First-principles data

Compound, Space group, Functional, Electronic permittivity, Ionic permittivity, Refractive index, Birefringence, Reflectance below the gap, Electronic polarisability [Å³ per formula unit]
V4OF11, P1, r2SCAN+U and HSE06, 2.76, 3.93, 1.66, 0.159, 0.062, 17.5